[r²SCAN] FeNiAs6 (space group C2/m): energy above hull = 0.0 meV/atom, cohesive energy = 3.52 eV/atom, states at Fermi level = 0.012 per eV per atom, unenhanced Sommerfeld coefficient = 0.24 mJ/(mol K²), density = 6.69 g/cm³
[r²SCAN] Zr2VRh (space group P4/mmm): energy above hull = 4 meV/atom, cohesive energy = 5.83 eV/atom, states at Fermi level = 0.88 per eV per atom, unenhanced Sommerfeld coefficient = 8.28 mJ/(mol K²), density = 7.64 g/cm³
[r²SCAN] Pd6AuAl2 (space group Fmmm): energy above hull = 37 meV/atom, cohesive energy = 4.47 eV/atom, states at Fermi level = 0.35 per eV per atom, unenhanced Sommerfeld coefficient = 7.47 mJ/(mol K²), density = 11.03 g/cm³, formation energy with spin-orbit coupling = -0.558 eV/atom
[r²SCAN] Ta2V4Au3C3 (space group C2/c): energy above hull = 26 meV/atom, cohesive energy = 6.10 eV/atom, states at Fermi level = 0.66 per eV per atom, unenhanced Sommerfeld coefficient = 18.7 mJ/(mol K²), density = 12.54 g/cm³, formation energy with spin-orbit coupling = -0.472 eV/atom
[r2SCAN, harmonic, at constant volume] La3Ag4Sn4 (space group Immm): harmonic heat capacity at 298 K by r2SCAN = 268 J/(mol K)
[r2SCAN+rVV10] La2Pa2Te7 (space group Imm2): energy above hull = 30 meV/atom, cohesive energy = 5.02 eV/atom, states at Fermi level = 0.11 per eV per atom, unenhanced Sommerfeld coefficient = 2.9 mJ/(mol K²), density = 7.71 g/cm³, formation energy with spin-orbit coupling = -1.410 eV/atom
[a learned potential, harmonic, at constant volume, on a structure that the potential relaxed and DFT didn't] Na5Mn2ScF12 (space group P-1): harmonic heat capacity at 298 K by a learned potential = 438 J/(mol K)
[r²SCAN] Tl4V2O7 (space group P-3m1): isochoric heat capacity (50 K) = 120 J/(mol K), isochoric heat capacity (100 K) = 176 J/(mol K), isochoric heat capacity (200 K) = 234 J/(mol K), isochoric heat capacity (298 K) = 264 J/(mol K), isochoric heat capacity (600 K) = 303 J/(mol K), isochoric heat capacity (1000 K) = 316 J/(mol K)